Calculated properties

Formula	Space group	Method	Remark	Result
beta-manganese(IV) oxide	P42/mnm	CHGNet 0.3.0 (machine-learned potential)	not the ground state	unit cell volume (6 atoms) 58.71 Å³
NaSi2N3	Cmc21	r2SCAN	-	unit cell volume (24 atoms) 253.0 Å³
Si2GeSn	Cm	PBEsol	-	unit cell volume 383.4 Å³; number of formula units Z 4
Ru7Al2 intermetallic	P-3m1	r2SCAN	doubtful	unit cell volume (Z = 1) 124.5 Å³